First-principles data

| compound | symmetry | case | method | E_form at the VBM (q = +2) [eV] | E_form at the VBM (q = 0) [eV] |
|---|---|---|---|---|---|
| ordered Mg0.75Hg0.25Se | P-43m | magnesium antisite on the mercury site (MgHg), under the most favorable growth conditions for the defect | r2SCAN+rVV10 with HSE06 band edges | 0.86 | -0.06 |